Computed values

Formula & Space group & Method & Result \\
\hline
V2PdAg & C2/m & optPBE-vdW & volume of the conventional unit cell 119.0 Å³; number of formula units Z 2 \\
GeCrTe₃ & No. 148 & rev-vdW-DF2 & unit cell volume (hexagonal axes) 835.1 Å³; number of atoms in the cell 30 \\
Mg₂Rh₆C & No. 225 & LDA & cell volume V 469.5 Å³; number of formula units Z 4; volume per atom 13.04 Å³ \\
BaPd2As2 & P4/mmm & r²SCAN & cell volume V 111.6 Å³; number of formula units Z 1; volume per atom 22.32 Å³ \\
Sc₄AsTe₄ & No. 12 & r²SCAN & unit-cell volume 478.1 Å³; number of formula units Z 2 \\
Lu2BeZn & Fm-3m & r²SCAN & unit cell volume 312.3 Å³; number of atoms in the cell 16 \\
zinc metavanadate (ZnV₂O₆) & No. 38 & HSE06 & conventional cell volume (Z = 2) 269.1 Å³ \\
Ca₃MgN & No. 221 & r²SCAN & unit cell volume (5 atoms) 124.9 Å³ \\
Pb₂CaNSb & No. 123 & BEEF-vdW & cell volume V 129.8 Å³; number of atoms in the cell 5 \\
CoNiSi₂ & No. 4 & PET-OMat-S (machine-learned potential) & volume of the conventional unit cell (8 atoms) 88.68 Å³ \\
wurtzite indium antimonide & - & MACE-MPA-0+D3(BJ) (machine-learned potential) & unit-cell volume 138.8 Å³; number of formula units Z 2; volume per atom 34.71 Å³ \\
Hf₃C₂N & No. 71 & r²SCAN & unit cell volume 146.4 Å³; number of atoms in the cell 12 \\
Rb₄ThMo₄O₁₆ & No. 15 & r²SCAN & conventional cell volume 1792 Å³; number of formula units Z 4 \\
Lu3Hf2N4 & P-3m1 & r²SCAN & unit cell volume (Z = 1) 125.7 Å³ \\
Ca2AsI & P3m1 & GGA-PBEsol & cell volume (Z = 1) 133.3 Å³ \\
CuAl₂SiN₄ & No. 187 & GGA-PBEsol & conventional cell volume 79.70 Å³; number of formula units Z 1; volume per atom 9.963 Å³ \\
Li₂MnSnS₄ & No. 7 & GGA-PBEsol & volume of the conventional unit cell (Z = 2) 346.4 Å³ \\
BaCaAu₂Sb₂ & No. 12 & SevenNet-0 (machine-learned potential) & unit cell volume 344.4 Å³; number of atoms in the cell 12 \\
Pt₃Ga & No. 140 & PET-OMAD-S (machine-learned potential) & volume of the unit cell (Z = 4) 235.6 Å³; volume per atom 14.72 Å³ \\
GeSi₂O₆ & No. 5 & GGA-PBE & cell volume V 245.3 Å³; number of formula units Z 2 \\
HfO3 & Cmcm & r2SCAN+D3(BJ) & unit cell volume (Z = 4) 184.5 Å³; volume per atom 11.53 Å³ \\
OH₃Br & No. 160 & GGA-PBE & volume of the conventional unit cell (hexagonal axes) 252.8 Å³; number of formula units Z 3 \\
Cd₃Zn₂Se₂Te₃ & No. 160 & Stillinger-Weber (force field) & volume of the unit cell (hexagonal axes) 875.3 Å³; number of formula units Z 3 \\
LaYAg₂ & No. 123 & GGA-PBEsol & unit cell volume 98.23 Å³; number of formula units Z 1 \\
InGa₂BN₄ & No. 156 & r²SCAN & unit cell volume 88.54 Å³; number of formula units Z 1; volume per atom 11.07 Å³ \\
Zn₂SeTe & No. 156 & GGA-PBE & unit cell volume (4 atoms) 106.0 Å³ \\
NbSe2 & P63/mmc & PBE+D3(BJ) & unit cell volume (Z = 2) 127.0 Å³ \\
AlPOTeSe₂ & No. 1 & GGA-PBEsol & cell volume V 148.6 Å³; number of atoms in the cell 6 \\
α-cesium chloride & No. 221 & r²SCAN & conventional cell volume 71.09 Å³; number of atoms in the cell 2 \\
Ti2Zr2Se7Te & Pm & rev-vdW-DF2 & cell volume V (12 atoms) 287.6 Å³; volume per atom 23.97 Å³ \\
Ruddlesden-Popper Sr2HfO4 & I4/mmm & r²SCAN & cell volume (14 atoms) 213.2 Å³ \\
Hf₇Ge₂N₁₀ & No. 164 & r²SCAN & unit cell volume (Z = 1) 223.8 Å³ \\